Simulation summary

We ran DFT-r2SCAN on Ni2Pt6B (Fm-3m) and found that its maximum local spin magnetic moment μ_spin within a sphere is 1.18 Bohr magnetons.
When TiVGe (Pnma, No. 62) is calculated with rMS-RPBEl, the electronic density of states near the Fermi level (within about 0.4 eV) is 0.637 states/eV per atom.
We ran DFT-r2SCAN on CdBe2Se3 (Fdd2) and found that its n_a is 2.465, its refractive index for polarisation parallel to the b-axis is 2.449 and its n_c is 2.412.
We ran DFT-r2SCAN on PuMoN3 (P21/m) and found that its absolute value of the spin moment μ_S at the Pu site (SOC included) is 3.91 Bohr magnetons and its absolute value of the spin moment μ_S at the Mo site (SOC included) is 0.15 Bohr magnetons.
We ran r2SCAN+U on K4LiPu3O8 (C2/m, No. 12) and found that its transport spin polarization P_t is 100 %.
When electrons in Ba2Ta2O7 (Cmcm, No. 63) is calculated with r2SCAN + SOC, the thermopower S with 1e+18 carriers/cm³ at 300 K is -558 uV/K, the thermopower S with 1e+19 carriers/cm³ at 300 K is -362 uV/K, the thermopower S with 1e+20 carriers/cm³ at 300 K is -177 uV/K and the thermopower S with 1e+21 carriers/cm³ at 300 K is -70 uV/K.
When CuScOTe (P4/nmm, No. 129) is calculated with r2SCAN shifted to the HSE06 gap, the calculated absorption threshold measured from the band-gap energy is 0.86 eV, the lowest photon energy with direct absorption coefficient α_dir ≥ 10 μm⁻¹ is 2.48 eV, the α_dir(589 nm) is 0.99 per μm and the theoretical maximum power conversion efficiency of a 0.5 μm thick solar cell from direct absorption is 12.1 %.
We ran DFT-r2SCAN on Ba3LuRu2O9 (P6_3/mmc, No. 194) and found that its in-plane (ab) electron effective mass is 6.9 m₀.
When Rh4IrPd (P4/mmm) is calculated with DFT-r2SCAN, the palladium electric field gradient (V_zz) is 2.05 ×10²¹ V/m², the EFG asymmetry parameter η at the Pd site is 0.00, the magnitude of C_Q(Pd) is 32.7 MHz and the max. NQR freq. (Pd) is 9.81 MHz.
When Mg2TiRh5B2 (P4/mbm, No. 127) is calculated with DFT-r2SCAN, the magnitude of C_Q(Ti) is 15.9 MHz, the max. NQR freq. (Ti) is 3.41 MHz, the boron electric field gradient (V_zz) is -0.19 ×10²¹ V/m², the EFG asymmetry parameter η at the B site is 0.79, the magnitude of C_Q(B) is 0.189 MHz and the max. NQR freq. (B) is 0.104 MHz.
We ran DFT-r2SCAN on Sc3Sn4B (P-1, No. 2) and found that its formation energy is -0.51 eV per atom.
When Fe0.47Ni0.39Ta0.14 glass is calculated with DFT-r2SCAN (remark: a learned potential made the glass), the mass per unit volume is 10.062 g cm⁻³, the average number of nearest neighbors per atom is 12.49, the bond length (mean) is 2.598 Å and the formation energy per atom (E_form) is 0.035 eV per atom.
We ran DFT-r2SCAN on Au6GaAl3 (P2_1/m, No. 11) and found that its number of 3p electrons per aluminum atom in filled states is 2.3 and its Al 3p-band center vs. E_F (occupied states) is -4.37 eV.
When Cu2PuS3 (P2_1/m, No. 11) is calculated with r2SCAN+rVV10, the magnetization is 0.41 T and the spin polarization at the Fermi level is 76 %.
When Ga2SiS (I-42d, No. 122) is calculated with DFT-r2SCAN, the centre of the most intense infrared absorption band is 271 cm-1, the band strength A of the most intense IR absorption is 411 km/mol, the combined IR intensity of all vibrational modes is 1323 km/mol and the highest LO frequency of the IR-active modes is 418 cm-1.
When NbIr2 (Cmcm, No. 63) is calculated with MACE-MPA-0 (machine-learned potential), the wavenumber of the lowest-lying optical phonon at the Brillouin zone centre (negative if imaginary) is 101.4 cm-1.
When Pt3AgB (C2/m, No. 12) is calculated with DFT-r2SCAN, the small-sphere absorption in water over the 400–700 nm range is 22 μm²/μm³ and the small-sphere absorption in water over the 700–1350 nm range is 4.6 μm²/μm³.
When C10H13ClO2 (P2_1, No. 4) is calculated with r2SCAN+rVV10, the C11 is 14.7 GPa, the C12 is 11.7 GPa, the C13 is 9.2 GPa, the C22 is 15.5 GPa, the C23 is 9.4 GPa and the C33 is 19.6 GPa.
We ran r2SCAN+rVV10 with HSE06 band edges on WS2/GaTe bilayer (remark: this method failed a lab check: barrier for holes) and found that its valence band step from the top layer to the bottom layer is 0.209 eV.
When Ba3MgRh2O9 (P-3m1, No. 164) is calculated with DFT-HSE06, the calculated electronic band gap is 0.00 eV.
We ran DFT (LDA) on CdSnS2 (Pmc2_1, No. 26) (keeping the PbSnS2 lattice) and found that its calculated electronic band gap is 0.00 eV.
When tungsten-boron glass (70 at.% W and 30 at.% B) is calculated with DFT-r2SCAN (remark: a learned potential made the glass; this method failed its lab check), the thermal conductivity (electron + phonon) at 100 K is 1.94 W/(m K), the thermal conductivity (electron + phonon) at 150 K is 2.77 W/(m K), the thermal conductivity (electron + phonon) at 200 K is 3.57 W/(m K), the thermal conductivity (electron + phonon) at 250 K is 4.37 W/(m K), the thermal conductivity (electron + phonon) at 400 K is 6.77 W/(m K) and the thermal conductivity (electron + phonon) at 500 K is 8.38 W/(m K).
When CePO4 (P21/c) is measured, the refractive index is 1.8 (monazite, at 589 nm, single rounded value). When CePO4 (P2_1/c, No. 14) is calculated with r2SCAN+U shifted to the HSE06 gap, the n_b(589 nm) is 1.73, the n(589 nm) nearly ⊥ ab is 1.74 and the 589 nm refractive index along an indicatrix axis inclined at 5° to a is 1.77.
We ran r2SCAN with HSE06 band edges on V_Cd in CdBeS2 (I-42d, No. 122) (remark: further charges may be stable) and found that its (4+/2+) charge transition level above the VBM is 0.09 eV, its (4+/2+) charge transition level below the CBM is 3.43 eV, its (2+/0) charge transition level above the VBM is 0.69 eV, its (2+/0) charge transition level below the CBM is 2.84 eV, its (-/2-) charge transition level above the VBM is 1.41 eV and its (-/2-) charge transition level below the CBM is 2.11 eV.
When CuCoAlO4 (P4_122, No. 91) is calculated with r2SCAN+U, the u_rms of Cu along c at 298 K is 0.058 Å, the u_rms of Cu perpendicular to c at 298 K is 0.057 Å, the u_rms of Co along c at 298 K is 0.066 Å, the u_rms of Co perpendicular to c at 298 K is 0.064 Å, the u_rms of Al along c at 298 K is 0.060 Å and the u_rms of Al perpendicular to c at 298 K is 0.060 Å.
We ran r2SCAN with HSE06 band edges on V_Ta in γ-TaON (Wyckoff position 4i (0.19, 0, 0.8), at the chemical potential limit that most favours the defect) and found that its defect formation energy at the valence band maximum (q = +1) is 5.33 eV, its defect formation energy at the valence band maximum (q = 0) is 7.87 eV, its defect formation energy at the valence band maximum (q = -1) is 10.53 eV, its defect formation energy at the valence band maximum (q = -4) is 16.81 eV and its defect formation energy at the valence band maximum (q = -5) is 18.03 eV.
When Rb2C2 (Pnma, No. 62) is calculated with DFT-r2SCAN, the mean Bader charge on rubidium atoms is 0.81 e and the mean Bader charge on carbon atoms is -0.81 e.
Experimentally, CaGeO3 (P-1) has a density of 3.75 g/cm³ (wollastonite type). We ran DFT-HSE06 on CaGeO3 wollastonite (P-1, No. 2) and found that its calculated smallest direct gap is 5.56 eV, its calculated E_g (with SOC) is 5.43 eV, its crystal density is 3.66 g cm⁻³ and its energy relative to competing phases is -14 meV atom⁻¹.
When Mn2Al3 (P-1, No. 2) is calculated with DFT-r2SCAN, the mean Bader charge on manganese atoms is -0.60 e and the mean Bader charge on aluminum atoms is 0.40 e.
We ran LDA (VWN) on CoNi3Ag2 (P2/m, No. 10) and found that its electronic density of states near the Fermi level (within about 0.2 eV) is 1.278 states/eV per atom, its spin polarisation near the Fermi level is -71.38 % and its maximum spin magnetic moment on a single atom is 1.782 Bohr magnetons.
We ran r2SCAN+rVV10 on C13H11BrN2O3S (P2_1, No. 4) and found that its sulfur electric field gradient (V_zz) is 2.95 ×10²¹ V/m², its EFG asymmetry parameter η at the S site is 0.11, its magnitude of C_Q(S) is 4.96 MHz, its max. NQR freq. (S) is 2.48 MHz, its bromine electric field gradient (V_zz) is 73.8 ×10²¹ V/m² and its EFG asymmetry parameter η at the Br site is 0.09.
We ran DFT-r2SCAN on Co2Ni3Cu (P4/mmm, No. 123) and found that its K_0 is 211 GPa.